Computed values

Within r²SCAN, AlIn$_4$N$_2$P$_3$ (R3m, No. 160) is found to have a density of 4.966 g cm⁻³, a mean nearest-neighbour distance of 2.245 Å, a length of lattice vector a of 3.850 Å, a c-axis lattice parameter of 47.46 Å and an average distance from the P site to its 4 nearest neighbors of 2.460 Å.
GeTeSe glass (atomic ratio Ge:Te:Se = 20:49:31) was studied in r²SCAN+rVV10 (remark: a learned potential made the glass), where its density equals 5.022 g cm⁻³, its Young's modulus E equals 17.963 GPa, its mean coordination number (MCN) equals 2.483, its bond length (mean) equals 2.574 Å and its ΔE$_{form}$ equals -0.032 eV/atom.
NiMn$_2$W (P4/mmm, No. 123) was studied in PBEsol, where its density equals 12.52 g cm⁻³, its mean nearest-neighbour distance equals 2.535 Å, its length of lattice vector a equals 3.638 Å, its c-axis lattice parameter equals 3.532 Å and its average distance from the Mn site to its 12 nearest neighbors equals 2.547 Å.
amorphous Ga29Sb18Se29S24 was studied in r²SCAN+rVV10 (remark: a learned potential made the glass), where its density equals 4.61 g cm⁻³.
Within r²SCAN, Zn$_2$BeP$_2$ (I$\bar{4}$2d, No. 122) is found to have a density of 4.05 g cm⁻³, an energy relative to the most stable decomposition products of 56 meV per atom and an atomization energy per atom of 2.94 eV/atom.
Within r²SCAN+rVV10, Sn$_2$Bi$_2$O$_5$ (P2$_1$, No. 4) is found to have a density of 8.17 g cm⁻³, an energy relative to the most stable decomposition products of 63 meV per atom, an atomization energy per atom of 4.42 eV/atom and a Fermi-level density of states of 0.07 per eV per atom.
UOSe (P4/nmm, No. 129) was studied in r²SCAN, where its density equals 10.2 g cm⁻³. In experiments on UOSe (P4/nmm), the density is 10.4 g/cm³ (tetragonal).
Within r²SCAN, Ca2AsI (R-3m) is found to have a density of 3.77 g cm⁻³, an energy relative to the most stable decomposition products of -45 meV per atom and an atomization energy per atom of 3.72 eV/atom.
Ta$_2$Si (P6$_2$22, No. 180) was studied in r²SCAN, where its density equals 13.49 g cm⁻³, its energy relative to the most stable decomposition products equals 6 meV per atom, its atomization energy per atom equals 7.47 eV/atom and its Fermi-level density of states equals 0.56 per eV per atom. Experiment gives Ta2Si (C16, I4/mcm) a density of 13.5 g/cm³.
Within r²SCAN+rVV10, SbSe glass (atomic ratio Sb:Se = 17:83) (remark: a learned potential made the glass) is found to have a density of 4.707 g cm⁻³ and a ΔE$_{form}$ of -0.00893 eV/atom.
Within r²SCAN, Ni$_6$MgLa$_8$ (R$\bar{3}$, No. 148) (non-spin-polarized) is found to have a density of 6.57 g cm⁻³, an atomization energy per atom of 4.31 eV/atom and a Fermi-level density of states of 0.946 per eV per atom.
Within r²SCAN, Ta6PdAu (P4/mmm) is found to have a density of 16.44 g cm⁻³, a mean nearest-neighbour distance of 2.826 Å, a length of lattice vector a of 3.338 Å, a c-axis lattice parameter of 25.18 Å and an average distance from the Pd site to its 14 nearest neighbors of 3.024 Å.
Bi$_4$Mn$_2$MgCaCs$_2$ (P4$_2$/mcm, No. 132) was studied in r²SCAN, where its density equals 5.80 g cm⁻³, its atomization energy per atom equals 2.49 eV/atom and its Fermi-level density of states equals 0.388 per eV per atom.
Within r²SCAN+rVV10, Ga$_4$GeSb$_2$Se (I$\bar{4}$2m, No. 121) is found to have a density of 5.39 g cm⁻³, an energy relative to the most stable decomposition products of 27 meV per atom and an atomization energy per atom of 3.31 eV/atom.
Within r²SCAN, Sn$_2$PbSrO$_6$ (R3, No. 146) (remark: doubtful: two programs disagree under PBEsol) is found to have a density of 6.891 g cm⁻³.
Si–Al–Zr–O–N glass (32.1 at.% Si, 4.9 at.% Al, 3.7 at.% Zr, 20.2 at.% O and 39.2 at.% N) was studied in r²SCAN+rVV10 (remark: a learned potential made the glass), where its density equals 3.20 g cm⁻³.
Al–Y–Si–O glass (19.6 at.% Al, 10.7 at.% Y, 8.1 at.% Si and 61.6 at.% O) was studied in r²SCAN+rVV10 (remark: a learned potential made the glass), where its density equals 3.63 g cm⁻³.
Within r²SCAN+rVV10, Er2FeGe4 (Amm2) is found to have a density of 8.57 g cm⁻³, an energy relative to the most stable decomposition products of 33 meV per atom and a Fermi-level density of states of 0.39 per eV per atom.
Sr7Ga16PoTe16Se16 (P2) was studied in HSEsol, where its density equals 5.29 g cm⁻³ and its energy relative to the most stable decomposition products equals 34 meV per atom.
Within r²SCAN+U+rVV10, Cr$_2$AuSbO$_4$ (P3, No. 143) is found to have a density of 7.36 g cm⁻³, an energy relative to the most stable decomposition products of 52 meV per atom and a Fermi-level density of states of 0.04 per eV per atom.
Within r²SCAN+rVV10, thortveitite-type Cd$_2$As$_2$O$_7$ (C2/m, No. 12) is found to have a density of 5.40 g cm⁻³, an energy relative to the most stable decomposition products of 21 meV per atom and an atomization energy per atom of 4.03 eV/atom.
PbO (P6$_3$/mmc, No. 194) was studied in r²SCAN, where its density equals 10.63 g cm⁻³, its mean nearest-neighbour distance equals 2.596 Å, its length of lattice vector a equals 3.577 Å, its c-axis lattice parameter equals 6.294 Å and its average distance from the Pb site to its 6 nearest neighbors equals 2.596 Å. Experimentally, PbO (litharge, tetragonal, P4/nmm) has a density of 9.334 g/cm³ (X-ray).
Ti5TaFe6 (Immm) was studied in PBEsol, where its density equals 8.283 g cm⁻³, its mean nearest-neighbour distance equals 2.522 Å, its length of lattice vector a equals 4.146 Å, its unit-cell parameter b equals 5.867 Å, its c-axis lattice parameter equals 12.45 Å and its average distance from the Ta site to its 8 nearest neighbors equals 2.549 Å.
Within r²SCAN, MgSc$_5$Si (C2/c, No. 15) is found to have a density of 2.84 g cm⁻³, an energy relative to the most stable decomposition products of 120 meV per atom, an atomization energy per atom of 3.99 eV/atom and a Fermi-level density of states of 0.94 per eV per atom.
CrNbSi (P$\bar{6}$2m, No. 189) was studied in PBEsol, where its density equals 7.00 g cm⁻³, its energy relative to the most stable decomposition products equals 31 meV per atom and its Fermi-level density of states equals 0.55 per eV per atom. As measured, it has a density of 6.6 g/cm³ (Fe2P type, direct density measurement).
Within r²SCAN, cubic GaV$_4$S$_8$ (biaxial ε$_∥$ = -0.75%, (001) plane) is found to have a density of 3.970 g cm⁻³, a mean nearest-neighbour distance of 2.264 Å, a smallest first-neighbour distance of gallium of 2.268 Å, a distance from Ga to its farthest first-shell neighbor of 2.268 Å and an out-of-plane strain normal to (001) of 0.613 %.
CaLa2Te4 (P2/m) was studied in r²SCAN+rVV10, where its density equals 5.20 g cm⁻³, its energy relative to the most stable decomposition products equals 88 meV per atom and its atomization energy per atom equals 4.74 eV/atom.
non-crystalline WNi (atomic ratio W:Ni = 73:27) was studied in r²SCAN (remark: a learned potential made the glass; some cells are partly ordered), where its density equals 16.9 g cm⁻³.
Within r²SCAN, non-crystalline NiWZr (atomic ratio Ni:W:Zr = 85:8:7) (remark: a learned potential made the glass) is found to have a density of 10.026 g cm⁻³ and a ΔE$_{form}$ of -0.005 eV/atom.
Within r²SCAN, Fe$_4$MnNb$_2$Zr (R3m, No. 160) is found to have a density of 7.90 g cm⁻³, an energy relative to the most stable decomposition products of 71 meV per atom, an atomization energy per atom of 5.10 eV/atom and a Fermi-level density of states of 0.79 per eV per atom.
Within r²SCAN+rVV10, NbSnO$_3$ (C2/c, No. 15) is found to have a density of 5.96 g cm⁻³, an energy relative to the most stable decomposition products of 117 meV per atom, an atomization energy per atom of 6.01 eV/atom and a Fermi-level density of states of 0.09 per eV per atom.
SnInAg (C2/m, No. 12) was studied in PBEsol, where its density equals 7.847 g cm⁻³, its mean nearest-neighbour distance equals 2.817 Å, its length of lattice vector a equals 7.852 Å, its unit-cell parameter b equals 4.520 Å, its c-axis lattice parameter equals 8.531 Å and its conventional unit cell angle β equals 107.3 degrees.